Simulation summary

r²SCAN with HSE06's opening gives amorphous SiO2/largely crystalline HfO2 with an oxide layer of 50% Be and 50% C, at 3.6×10¹⁴ cations/cm² (remark: a learned potential made the glass; this method failed its lab check) a calculated slab gap of 4.815 eV.
r²SCAN with HSE06's opening predicts that a-SiO₂/largely crystalline HfO₂ with a mixed GdO_x–TiO_x layer (50% Gd, 50% Ti) (remark: a learned potential made the glass; 4f levels left out) has a calculated slab gap of 4.276 eV.
r²SCAN with HSE06's opening predicts that a-SiO₂/largely crystalline HfO₂ with a mixed NbO_x–DyO_x layer (75% Nb, 25% Dy) (remark: a learned potential made the glass; 4f levels left out) has a calculated slab gap of 4.228 eV.
r²SCAN with HSE06's opening gives a-SiO₂/largely crystalline HfO₂ with a mixed MoO_x–PmO_x layer (50% Mo, 50% Pm) (remark: a learned potential made the glass; 4f levels left out) a calculated slab gap of 3.430 eV.